DFT results

crystal; space group; lab value; theory; result
monoclinic zinc acetate dihydrate (C4H10O6Zn); C2/c; -; r2SCAN+rVV10; "hull distance 68 meV atom⁻¹; cohesive energy E_c 4.33 eV atom⁻¹; crystallographic density D_x 2.02 g/cm^3"
monoclinic Rb2KUCl6 (rubidium potassium uranium chloride); C2/m; -; r2SCAN+U; "hull distance 30 meV atom⁻¹; crystallographic density D_x 3.12 g/cm^3"
MgZnPbAs2; P3m1; -; r²SCAN; "hull distance 7 meV atom⁻¹; cohesive energy E_c 2.73 eV atom⁻¹; crystallographic density D_x 6.38 g/cm^3; ΔH_f (incl. SOC) -0.344 eV atom⁻¹"
monoclinic Li4BeH6 (lithium beryllium hydride); Cc; -; r²SCAN; "hull distance 20 meV atom⁻¹; cohesive energy E_c 2.57 eV atom⁻¹; crystallographic density D_x 0.72 g/cm^3"
Na2InPuBr6; R3; -; r2SCAN+U; "hull distance 18 meV atom⁻¹; crystallographic density D_x 4.31 g/cm^3"
orthorhombic AuScSnS3 (gold scandium tin sulfide); Pnma; -; r²SCAN; "hull distance 31 meV atom⁻¹; cohesive energy E_c 4.35 eV atom⁻¹; crystallographic density D_x 5.66 g/cm^3; ΔH_f (incl. SOC) -1.083 eV atom⁻¹"
orthorhombic FNa3O4W; Pnma; -; r²SCAN; "hull distance 19 meV atom⁻¹; cohesive energy E_c 5.06 eV atom⁻¹; crystallographic density D_x 4.17 g/cm^3; ΔH_f (incl. SOC) -2.451 eV atom⁻¹"
monoclinic IO5V; Cc; -; r2SCAN+rVV10; "hull distance 33 meV atom⁻¹; cohesive energy E_c 4.31 eV atom⁻¹; crystallographic density D_x 4.51 g/cm^3; ΔH_f (incl. SOC) -1.356 eV atom⁻¹"
LiCuPa2S5; Cmc21; -; r²SCAN; "hull distance 31 meV atom⁻¹; cohesive energy E_c 5.25 eV atom⁻¹; crystallographic density D_x 6.81 g/cm^3; ΔH_f (incl. SOC) -1.588 eV atom⁻¹"
monoclinic Cu10S13Te4; Cm; -; r²SCAN; "hull distance 19 meV atom⁻¹; cohesive energy E_c 3.40 eV atom⁻¹; crystallographic density D_x 4.76 g/cm^3; ΔH_f (incl. SOC) -0.194 eV atom⁻¹"
monoclinic C6H8N6; C2/c; -; r2SCAN+rVV10; "hull distance 211 meV atom⁻¹; cohesive energy E_c 4.69 eV atom⁻¹; crystallographic density D_x 1.58 g/cm^3"
barium tungstate-II; -; "BaWO4 (I41/a): formation enthalpy -402 kcal/mol (298 K); BaWO4 (tetragonal, I41/a): density 6.4 g/cm³"; r²SCAN; "hull distance 35 meV atom⁻¹; cohesive energy E_c 6.40 eV atom⁻¹; crystallographic density D_x 7.18 g/cm^3; ΔH_f (incl. SOC) -2.831 eV atom⁻¹"